First-principles data

Within PET-OMAD-S (machine-learned potential), SrCa3Rh (space group Pm-3m) is found to have a polycrystalline longitudinal elastic wave velocity vl of 4.125 km/s, a polycrystalline transverse sound velocity of 2.465 km/s and a θD from the mean sound velocity of 249.4 K.
MgYAuAg (space group F-43m) was studied in SevenNet-0 (machine-learned potential), where its polycrystalline longitudinal elastic wave velocity vl equals 3.310 km/s, its polycrystalline transverse sound velocity equals 1.263 km/s and its θD from the mean sound velocity equals 154.0 K.
Within MACE-MPA-0+D3(BJ) (machine-learned potential), LiScNiSn (space group F-43m) is found to have a polycrystalline longitudinal elastic wave velocity vl of 5.777 km/s, a polycrystalline transverse sound velocity of 3.479 km/s and a θD from the mean sound velocity of 464.1 K.
Hf3Pt (space group Pm-3n) was studied in SevenNet-l3i5 (machine-learned potential), where its polycrystalline longitudinal elastic wave velocity vl equals 3.592 km/s, its polycrystalline transverse sound velocity equals 1.473 km/s and its θD from the mean sound velocity equals 184.2 K.
HgGaAlTeS2Se (space group P1) was studied in DFT (PBEsol), where its polycrystalline longitudinal elastic wave velocity vl equals 3.495 km/s, its polycrystalline transverse sound velocity equals 1.955 km/s and its θD from the mean sound velocity equals 220.7 K.
DyAuPd4 (space group F-43m) was studied in PET-OMat-S (machine-learned potential), where its polycrystalline longitudinal elastic wave velocity vl equals 4.021 km/s, its polycrystalline transverse sound velocity equals 1.999 km/s and its θD from the mean sound velocity equals 256.2 K.